DFT results

Meep, on r2SCAN predicts that TiWB2 (Amm2) has a contrast of the reticle's dense line/space pattern of 94.9 % and a mask-induced best-focus difference between two pitches of 6.0 nm.